First-principles data

With PBEsol, we obtain for Cs2AuCuSe2 in C2/m a unit cell volume of 442.1 Å³, a number of atoms in the cell of 12 and a volume per atom of 36.84 Å³. With r²SCAN, we obtain for Mg14AlSn in P-6m2 a unit cell volume (16 atoms) of 353.3 Å³. Calculations on Zr2CN in P4/mmm with PBE yield a unit-cell volume of 50.60 Å³ and a number of atoms in the cell of 4. Calculations on BAlN2 in Cm with MACE-MPA-0 (machine-learned potential) yield a volume of the conventional unit cell of 131.2 Å³, a number of formula units Z of 4 and a volume per atom of 8.200 Å³. Calculations on NiCuIn in F-43m with WC yield a unit-cell volume (12 atoms) of 192.1 Å³. With PBE, we obtain for Ga3SbAs2 in P3m1 a unit-cell volume (6 atoms) of 154.8 Å³. Calculations on BaRuInGa2 in P4/mmm with r²SCAN yield a unit-cell volume of 121.6 Å³ and a number of atoms in the cell of 5. With PBEsol, we obtain for SnGe2C4Si in I-4 a unit cell volume of 199.0 Å³, a number of formula units Z of 2 and a volume per atom of 12.44 Å³. Calculations on Mg2Zn2STe3 in R3m with HSE06 yield a unit-cell volume (hexagonal axes) of 690.5 Å³, a number of formula units Z of 3 and a volume per atom of 28.77 Å³. With r²SCAN, we obtain for SrMgO2 in Pnma a volume of the conventional unit cell (Z = 4) of 220.9 Å³. Calculations on zinc-blende GaSb in F-43m with PBE yield a unit cell volume of 240.5 Å³ and a number of formula units Z of 4. Calculations on HfNb2B2N2 in R-3m with rev-vdW-DF2 yield a volume of the conventional unit cell (hexagonal axes, Z = 3) of 217.1 Å³. Calculations on La2TeCl2 in R-3m with r2SCAN+rVV10 yield a unit cell volume (hexagonal axes, 15 atoms) of 468.8 Å³. With r²SCAN, we obtain for LuMn23Co24 in I4/mmm a volume of the conventional unit cell (Z = 2) of 1122 Å³. With LDA, we obtain for simple cubic Ge in Pm-3m a unit cell volume of 19.04 Å³ and a number of atoms in the cell of 1. Calculations on TlIBr in Pnna with r2SCAN+rVV10 yield a unit cell volume (Z = 8) of 940.8 Å³.